First-principles data

Compound  Space group  Case  Method  Result
AuPt3 intermetallic  #139  -  r2SCAN meta-GGA  electronic density of states near the Fermi level (within about 0.2 eV) 1.327 states/eV per atom; average vF 3.229 10⁵ m/s; ħω_p (directional average) 5.963 eV; intraband plasma frequency ωp (E ∥ ab) 6.111 eV; c-axis Drude plasma frequency 5.657 eV; (ρλ)_avg over directions 6.839 10⁻¹⁶ Ω m²
Zr5Rh4Cu intermetallic  #123  -  r2SCAN meta-GGA  interband part of Im ε(ω) at a photon energy of 3 eV 9.4; interband part of Im ε(ω) at a photon energy of 5 eV 12
MnZrSe3  P21/m  -  r²SCAN+rVV10  electric field gradient Vzz at Mn -1.24 ×10²¹ V/m²; ηQ(Mn) 0.47; unsigned quadrupole coupling constant (QCC) of Mn 9.92 MHz; highest pure quadrupole resonance frequency of manganese 2.86 MHz; electric field gradient Vzz at Zr 1.62 ×10²¹ V/m²; ηQ(Zr) 0.72
RhSn2 intermetallic  #140  -  r2SCAN meta-GGA  electric field gradient Vzz at Rh -2.86 ×10²¹ V/m²; ηQ(Rh) 0.00; electric field gradient Vzz at Sn -9.08 ×10²¹ V/m²; ηQ(Sn) 0.82
CsCr(CO3)2  #148  -  r²SCAN+U  effective density of states at the valence band edge at room temperature 1.2e+21 cm^-3; valence-band separation Ev1 − Ev2 within the VBM spin channel 0.00 eV; energy distance to the opposite-spin VBM 0.49 eV
CaAg2(CO3)2  P-3  -  r²SCAN+rVV10  dNN(C–O) 1.29 Å; dNN(Ag–O) 2.30 Å; dNN(Ca–O) 2.32 Å
MgZn2N2 (magnesium zinc nitride)  #164  (10-11) face, film 5.1 angstroms in thickness  HSE06 hybrid DFT  computed smallest valence-to-conduction band gap at the same k-point 1.202 eV
ZnGa6Al12 intermetallic  #148  -  r2SCAN meta-GGA  electric field gradient Vzz at Zn -1.52 ×10²¹ V/m²; ηQ(Zn) 0.00; unsigned quadrupole coupling constant (QCC) of Zn 4.47 MHz; highest pure quadrupole resonance frequency of zinc 1.34 MHz; electric field gradient Vzz at Ga 2.52 ×10²¹ V/m²; ηQ(Ga) 0.66
La2Pt2Cu intermetallic  #12  -  r2SCAN meta-GGA  DOS at EF 0.53 per eV per atom
TiBi intermetallic  #194  -  r2SCAN meta-GGA  dip position in the reflection spectrum 480 nm; reflectance at the local minimum of the reflection spectrum 44 %
Sr2Zn3 intermetallic  #71  -  r2SCAN meta-GGA  bulk elastic modulus 32 GPa
TiVPt2 intermetallic  #123  -  r2SCAN meta-GGA  reflectivity (450 nm) 55 %; reflectivity (550 nm) 60 %; reflectivity (633 nm) 64 %; reflectivity (650 nm) 64 %